Simulation summary

| Crystal | Symmetry | Functional | Result |
|---|---|---|---|
| InSb | P42/mnm | DFT-PBEsol | volume of the conventional unit cell 293.6 Å³; number of formula units Z 4 |
| w-BN | P6₃mc | BLYP | volume of the conventional unit cell (Z = 2) 24.67 Å³ |